## ScInF6 (R-3, No. 148), for T = 300 K
DFT (r2SCAN) results
median free path (heat carriers): 9.2 nm
median speed (heat carriers): 2.6 km/s
median lifetime (heat carriers): 3.3 ps